Computed values

Crystal  Symmetry  Method  Result
octalithium plumbate (Li8PbO6)  R-3  PET-OMat-S+D3(BJ) (machine-learned potential)  volume of the unit cell (hexagonal axes, Z = 3) 407.2 Å³
TiMo3N4  P-3m1  LDA  cell volume V 76.48 Å³; number of formula units Z 1
LaYLu2O6  Pm  SevenNet-l3i5 (machine-learned potential)  cell volume V (Z = 1) 140.6 Å³
NaCuZnSiS4  I-4  r²SCAN  unit cell volume 320.5 Å³; number of atoms in the cell 16
Cu4Se5S  Pmmn  r²SCAN  unit cell volume 386.0 Å³; number of formula units Z 2
K3Sr(BO3)2  P-3m1  r²SCAN  unit cell volume 195.2 Å³; number of formula units Z 1
Ti2SiGe  Immm  r²SCAN  cell volume 122.0 Å³; number of formula units Z 2
Co2PdSi6  P-3m1  GGA-PBE  cell volume V (Z = 1) 125.0 Å³
Mo4Cu  P-1  EAM (force field)  unit cell volume (Z = 1) 76.36 Å³
Zr9Be8Si4Te3  P-62m  r²SCAN  volume of the conventional unit cell (24 atoms) 401.3 Å³
SrCu2Sn  R-3m  N12  cell volume V (hexagonal axes, 12 atoms) 265.6 Å³; volume per atom 22.13 Å³
CoPbH3  Cmcm  r2SCAN+rVV10  cell volume 222.7 Å³; number of atoms in the cell 20
Ti3Cr3Si2B  P-62m  r²SCAN  volume of the conventional unit cell (9 atoms) 116.0 Å³
InAl2PSb2  Cm  HISS+SOC  conventional cell volume 331.1 Å³; number of formula units Z 2
Ti2PtSi2  P4/mbm  r²SCAN  volume of the unit cell 146.9 Å³; number of atoms in the cell 10; volume per atom 14.69 Å³
NiSiSe  Pca2_1  r²SCAN  cell volume V 184.6 Å³; number of atoms in the cell 12
Ba4Sn3PbO12  Im-3m  GGA-PBE  conventional cell volume 605.8 Å³; number of atoms in the cell 40; volume per atom 15.14 Å³
Co3Ni2Si10  C2/m  GGA-PBE  volume of the conventional unit cell 390.8 Å³; number of atoms in the cell 30
W2Ag  Fmmm  r²SCAN  unit-cell volume (12 atoms) 196.1 Å³
Cu2SiS3  Cmc21  r2SCAN+rVV10  unit-cell volume 414.0 Å³; number of atoms in the cell 24
Zr12BC6N5  P-3m1  GGA-PBEsol  cell volume V 299.3 Å³; number of atoms in the cell 24; volume per atom 12.47 Å³
Ca2YMg2  Cmmm  r²SCAN  unit cell volume (Z = 2) 328.1 Å³
PO2  Fdd2  HSE  unit cell volume (96 atoms) 1549 Å³; volume per atom 16.14 Å³
Rb3MoBr6  R-3c  r2SCAN+rVV10  volume of the conventional unit cell (hexagonal axes, 60 atoms) 2131 Å³
Pt5Zn3  R-3m  optB88-vdW  cell volume V (hexagonal axes) 362.2 Å³; number of formula units Z 3; volume per atom 15.09 Å³
CdZnTe2  R-3m  GGA-PBEsol  volume of the conventional unit cell (hexagonal axes) 304.2 Å³; number of formula units Z 3
half-Heusler HfPtGe  -  LDA  volume of the conventional unit cell 222.4 Å³; number of atoms in the cell 12; volume per atom 18.53 Å³
SrPt2Ge2  I4/mmm  r²SCAN  cell volume (Z = 6) 596.4 Å³
MgV5O6  R-3m  r2SCAN+U  cell volume V (hexagonal axes, Z = 3) 356.8 Å³
NiCu  Pmma  GGA-PBEsol  unit cell volume (4 atoms) 43.28 Å³
B1 yttrium monosulphide  -  GGA-PBEsol  cell volume V 162.6 Å³; number of formula units Z 4
Al4P2AsSb  P3m1  r2SCAN+D3(BJ)  conventional cell volume 183.1 Å³; number of formula units Z 1